First-principles data

Within mBEEF, Ba2CaRuO6 (space group I4/m) (remark: not the ground state) is found to have a magnetic moment of 0.20 μB per atom.
BaCu2InSe4 (space group I-42m) was studied in r2SCAN+rVV10, where its shortest Cu–Se distance equals 2.51 Å, its shortest In–Se distance equals 2.60 Å and its shortest Ba–Se distance equals 3.22 Å.
Within r2SCAN + SOC, electrons in Sb2OSeS (space group C2/m) is found to have a peak thermoelectric power factor per relaxation time at 300 K of 9.7 ×10¹⁰ W/(m K² s), a peak thermoelectric power factor per relaxation time at 600 K of 23 ×10¹⁰ W/(m K² s) and a peak thermoelectric power factor per relaxation time at 900 K of 34 ×10¹⁰ W/(m K² s).
Within r2SCAN, Y2ScInO (space group #123) (remark: metallic, and in good metals electrons carry most of the heat) is found to have an electron thermal conductivity k_e at 300 K (WF law) of 12 W/(m·K), a B/G of 1.69, a longitudinal sound velocity of 5.31 km/s, a sound velocity v_T (shear mode) of 3.06 km/s, an average acoustic velocity of 3.39 km/s, a characteristic Debye temperature Θ of 370 K and a theoretical minimum κ_L of 0.85 W/(m·K).
Within r2SCAN, a slab cut parallel to the (100) plane of Zn2Ge3O8 (about 10 Å thick (on the ordered crystal's own axes), with Cu for the outermost Zn) is found to have a largest local magnetic moment (spin contribution) of 0.662 μB.
CsHoCoSe3 (space group #63) (at 600 K) was studied in r2SCAN+rVV10, where its lattice thermal conductivity along the a axis within a single 100 nm grain equals 1.2 W/(m·K), its b-axis κ_ph within one 100 nm crystallite equals 0.31 W/(m·K) and its κ_L along c in a single 100 nm grain equals 0.62 W/(m·K).
RbUGeO5 (space group #15) was studied in r2SCAN+U, where its magnitude of the Ge quadrupole coupling constant equals 7.35 MHz and its max. NQR freq. (Ge) equals 1.18 MHz.
The Hf vacancy in Hf3SnO8 (space group #3) (site 1a at 0 0 0) was studied in HSE06, where its charge-state transition level (+3/+4) referenced to the VBM equals 0.08 eV, its charge-state transition level (+3/+4) under the CBM equals 5.43 eV, its charge-state transition level (−1/+1) referenced to the VBM equals 1.75 eV, its charge-state transition level (−1/+1) under the CBM equals 3.75 eV, its charge-state transition level (−4/−1) referenced to the VBM equals 2.08 eV and its charge-state transition level (−4/−1) under the CBM equals 3.43 eV.
CaMn2P2 (space group #164) (-1.5% uniaxial strain along [0001]) was studied in HSE06 (remark: doubtful), where its strain energy equals 1.358 meV/atom and its uniaxial tensile stress (negative in compression) equals -1.428 GPa.
Within HSE06 + SOC, n-type carriers in PdP2O6 (space group #53) (remark: The electrons are so heavy that they may hop rather than move in bands, which the calculation assumes) is found to have a peak thermoelectric power factor per relaxation time at 300 K of 10 ×10¹⁰ W/(m K² s), a peak thermoelectric power factor per relaxation time at 600 K of 13 ×10¹⁰ W/(m K² s) and a peak thermoelectric power factor per relaxation time at 900 K of 11 ×10¹⁰ W/(m K² s).
Within r2SCAN, CoBe8Ga (space group R3m) is found to have a theoretical density of 3.89 g cm⁻³, a formation energy ΔE_cp relative to the most competing phases of 34 meV/atom, an E_coh per atom of 3.88 eV atom⁻¹ and a DOS at the Fermi level of 0.13 per eV per atom.
Within HSE06, KNa2PO4 (space group #121) (on the lattice of KNa2AsO4) is found to have a calculated electronic band gap of 5.59 eV.
Within PBEsol on HSE06 bands + SOC, InTe (indium monotelluride) (space group #160) (-3% biaxial strain in the (0001) plane) is found to have an orientation-averaged electron mobility at 300 K of 222.3 cm2/V·s, a directionally averaged electron mobility in the plane of the applied strain at T = 300 K of 193.4 cm2/V·s, an electron mobility perpendicular to the strained plane at 300 K of 280.1 cm2/V·s, a hole mobility μ_h at 300 K (averaged over directions) of 199.9 cm2/V·s, an in-plane averaged hole mobility μ_h (strained plane, T = 300 K) of 80.23 cm2/V·s and a hole drift mobility perpendicular to the plane of strain (T = 300 K) of 439.1 cm2/V·s. When unstrained InTe (I4/mcm) is measured, the hole mobility is 150 cm²/(V s).
HoPd2Ge2 (space group #139) was studied in r2SCAN, where its energy below which phonons contribute half of the electrical resistivity at 77 K equals 8.8 meV.
Within r2SCAN, Y2Rh4Ge3 (space group #64) is found to have an unscreened free-carrier plasma energy ħω_p of 2.57 eV, a smallest principal Drude plasma energy ħω_p of 2.23 eV, an energy of the lowest-lying plasmon of 16.89 eV, a solar absorptivity of the opaque material of 44 %, a visible light transmittance of a 10 nm film of 22 % and a hyperbolic bandwidth of 0.00 eV.
BaBi2Al2O7 (space group #155) (-0.75% biaxial strain in the (0001) plane) was studied in HSE06 (remark: without LO-TO splitting), where its highest optical phonon frequency at Γ equals 933 cm^-1.
SnNi3S4 (space group P-43m) was studied in PBEsol+SOC, where its DOS near E_F (about ±0.2 eV) equals 0.890 states/eV per atom.
Mg2ScCu3 (space group #123) was studied in HSE12, where its volume equals 16.5 A^3/atom.
KBa2LaF8 (space group #139) was studied in r2SCAN, where its volume equals 18.5 A^3/atom.
Within BEEF-vdW, sphalerite-type copper(I) fluoride is found to have a magnetic moment of 0.00 μB per atom.
TaFeNiIr (space group #47) was studied in r2SCAN, where its principal EFG component V_zz at the Ni site equals -0.81 ×10²¹ V/m², its asymmetry parameter of the electric field gradient at Ni equals 0.43, its magnitude of the Ni quadrupole coupling constant equals 3.16 MHz and its max. NQR freq. (Ni) equals 1.62 MHz.
Rb2Mo3O9(SeO3) (space group #173) was studied in HSE06, where its calculated electronic band gap equals 3.81 eV.
C10H13O11Pr (space group #2) was studied in r2SCAN+rVV10, where its in-plane conduction-band effective mass equals 3.1 m₀, its electron effective mass m_n* (density of states) equals 2.8 m₀, its effective density of states in the conduction band at 300 K equals 1.2e+20 cm^-3, its energy of the next conduction band above the lowest one equals 0.28 eV, its m_h equals 14 m₀ and its in-plane hole mass equals 10 m₀.
K4NiF6 (space group R-3c) was studied in r2SCAN+U, where its hole effective mass m_h* in the (001) plane equals 42 m₀ and its m*_h,∥c equals 42 m₀.